- Co4 Fe1 Pd1 [Cm]: r2SCAN magnetic moment 1.74 μ_B/atom
- MoO3-II [P21/m], interstitial O, in equilibrium with the phases into which the crystal would decompose: r²SCAN+rVV10 with HSE06 band edges formation energy (charge +2, Fermi level at VBM) 0.43 eV, formation energy (charge +1, Fermi level at VBM) 0.42 eV, formation energy (charge 0, Fermi level at VBM) 2.17 eV, formation energy (charge -1, Fermi level at VBM) 5.68 eV, formation energy (charge -2, Fermi level at VBM) 7.87 eV
- La1 N2 Ni1 [P4/mmm]: HSE06 average volume per atom 13.1 Å3/atom
- glassy 50SiO2-19Nb2O5-31GeO2 (mol%): r²SCAN+rVV10 (remark: a learned potential made the glass; the cells have voids) cv (harmonic, 100 K) 0.223 J g⁻¹ K⁻¹, cv (harmonic, 150 K) 0.335 J g⁻¹ K⁻¹, cv (harmonic, 200 K) 0.424 J g⁻¹ K⁻¹, cv (harmonic, 250 K) 0.495 J g⁻¹ K⁻¹, cv (harmonic, 300 K) 0.553 J g⁻¹ K⁻¹, cv (harmonic, 400 K) 0.636 J g⁻¹ K⁻¹
- Cu2 Hg1 Se4 Si1 [I-42m], T = 300 K: r2SCAN lattice thermal conductivity κL of an individual 100 nm crystallite along the a axis 0.97 W/(m K), κL along b in a single 100 nm grain 0.97 W/(m K), κL along c in a single 100 nm grain 0.67 W/(m K)
- Mn3 Pt1 [P63/mmc]: r2SCAN g(EF) 0.48 per eV per atom
- double perovskite La2MgGeO6, Zr-for-La substitution: r²SCAN with HSE06 band edges ε(0/+) − Ev 4.96 eV, Ec − ε(0/+) 1.04 eV, ε(-/0) − Ev 5.34 eV, ε(2-/-) − Ev 5.56 eV, Ec − ε(2-/-) 0.43 eV
- Fe1 Ru1 Si2 [P4/mmm]: r2SCAN reflectance at 450 nm 44 %, reflectance at 550 nm 44 %, reflectance at 633 nm 42 %, reflectance at 650 nm 41 %
- BaLa2MgCo [P4/mmm]: r2SCAN CIE 1976 lightness 79, CIE a* 1, CIELAB b* -2, metric chroma C*ab 2
- Ba1 Ni1 Sb2 [Cmcm]: r²SCAN+rVV10 Ni–Sb nearest-neighbor distance 2.54 Å, Ba–Sb nearest-neighbor distance 3.53 Å
- As1 P1 [C2/m]: r²SCAN+rVV10 principal EFG component Vzz at the As site -14.5 ×10²¹ V/m², asymmetry parameter η of the As EFG tensor 0.03, absolute value of eQV_zz/h at the arsenic nucleus 109 MHz, highest zero-field quadrupole resonance frequency of the As nuclei 54.5 MHz, principal EFG component Vzz at the P site -7.23 ×10²¹ V/m², asymmetry parameter η of the P EFG tensor 0.06
- Hf1 Pt1 [Pnma]: r2SCAN principal EFG component Vzz at the Hf site -12.5 ×10²¹ V/m², asymmetry parameter η of the Hf EFG tensor 0.91, absolute value of eQV_zz/h at the hafnium nucleus 1018 MHz, highest zero-field quadrupole resonance frequency of the Hf nuclei 199 MHz
- Co1 Cr1 Ge1 [P63/mmc]: PBEsol 300 K current-weighted mean free path of conduction electrons 2.7 nm, absolute value of the transport spin polarization 0.0 %
- Al3 N4 Y1 [Cm], Ni interstitial: r²SCAN with HSE06 band edges (remark: further charges may be stable) ε(2+/3+) − Ev 0.39 eV, Ec − ε(2+/3+) 3.32 eV, ε(+/2+) − Ev 1.25 eV, Ec − ε(+/2+) 2.46 eV, ε(0/+) − Ev 1.73 eV, Ec − ε(0/+) 1.98 eV
- ordered CuGa0.75Al0.25Se2 [P1]: HSE06 calculated Eg 1.56 eV
- As1 Cu1 Ga2 Te2 [I-4m2], temperature: 300: Boltzmann equation in PET-MAD, on a structure that the potential relaxed and DFT didn't wave-like tunneling fraction of κL at room temperature from the Boltzmann transport equation with a machine learning potential 0.53 %, fraction of the scattering of heat-carrying phonons arising from four-phonon (4ph) processes at room temperature in a Boltzmann transport calculation with a machine learning interatomic potential (MLIP) 13.4 %, phonon mean-free-path at a normalised accumulated thermal conductivity of 0.5 at room temperature (Peierls–Boltzmann equation, ML interatomic potential) 117.8 nm, a-axis lattice thermal conductivity at room temperature (BTE, machine-learned potential) 14.00 W/(m K), lattice thermal conductivity along the b axis at room temperature from the Boltzmann transport equation with a machine-learning potential 14.00 W/(m K), MLIP-based BTE lattice thermal conductivity along c at room temperature 9.21 W/(m K)